Within r2SCAN+rVV10, Li2CaSiO4 [I-42m] is found to have a bulk modulus of 107 GPa.
Within DFT-r2SCAN, α-Ta2C [P-3m1] is found to have a bulk modulus of 273 GPa.
Within DFT-r2SCAN, Bi3TaO7 [P-1] is found to have a bulk modulus of 84 GPa.
Mg6CuGa [I4/mmm] was studied in DFT-PBEsol, where its bulk modulus equals 46 GPa.
YPd8Cu4 [I4/mmm] was studied in DFT-r2SCAN, where its bulk modulus equals 162 GPa.
Rb2YNpO6 [Fm-3m] was studied in DFT-r2SCAN, where its bulk modulus equals 113 GPa.
Zr4CdAg [P4/mmm] was studied in DFT-PBEsol, where its bulk modulus equals 96 GPa.
ZnNiAl4O8 [F-43m] was studied in r2SCAN+U, where its bulk modulus equals 212 GPa.